Computed values

HSE06 predicts that B hopping between interstitial positions in zircon-type HfSiO4 (space group I41/amd) (q = -1) has a migration barrier E_m in the [0 1 0] direction of 1.34 eV.
r2SCAN gives H hopping between interstitial positions in zincblende BN (q = -1) (remark: this method missed its lab check) an activation energy for 3D migration of 1.38 eV.
HSE06 predicts that Si hopping between interstitial positions in θ-Al2O3 (space group C2/m) (q = +4) (remark: In r2SCAN a form with the displaced host atom further from the guest, or the host further rearranged, lies up to 0.2 eV below the lowest compact form) has a migration barrier E_m in the [0 1 0] direction of 1.41 eV.
RPA+ on HSE06's orbitals predicts that Zn hopping between interstitial positions in AlAs (q = 0) (remark: In earlier runs, with structures that HSE06 relaxed itself, its barrier was 0.97 eV, so r2SCAN's may not suit this or the later methods) has an activation energy for 3D migration of 1.04 eV.
r2SCAN gives B migration by the interstitial mechanism in SiC (space group F-43m) (3C, charge +1) (remark: The lowest form's or the saddle's largest moves, in the smaller cell and then in HSE06, add up to over 0.8 Å, so HSE06's value is less sure) a migration barrier for 3D diffusion of 1.03 eV.
RPA+ on r²SCAN's orbitals gives vacancy-assisted diffusion of substitutional Ga on Zn sites in ZnO (q = -1) (remark: this method missed its lab check) a migration energy within the (0 0 1) plane of 1.53 eV.
HSE06 gives vacancy-assisted diffusion of substitutional Te on C sites in diamond-cubic C (space group Fd-3m) (q = 0) (remark: r2SCAN's barrier changed by -0.51 eV from the smaller supercell to the larger, so it may not be converged in the cell's size) a migration barrier for 3D diffusion of 10.85 eV.
RPA+ on HSE06's orbitals gives Mg migration by the interstitial mechanism in TiO2 (rutile, charge +2) (remark: this method missed its lab check) an activation energy for migration along [0 0 1] of 0.34 eV.
r2SCAN gives Br migration by the interstitial mechanism in Ga2O3 (β-phase, charge -1) (remark: In r2SCAN a form with the displaced host atom further from the guest, or the host further rearranged, lies up to 0.2 eV below the lowest compact form; this method missed its lab check) an activation energy for migration along [0 1 0] of 0.75 eV.
r2SCAN gives Na hopping between interstitial positions in rhombohedral LaAlO3 (q = +1) (remark: this method missed its lab check) an activation energy for 3D migration of 1.14 eV.
r2SCAN predicts that Au hopping between interstitial positions in GaSb (q = +1) has a migration barrier for 3D diffusion of 0.39 eV.
r2SCAN gives Sn hopping between interstitial positions in Si (q = +2) a migration barrier for 3D diffusion of 1.32 eV.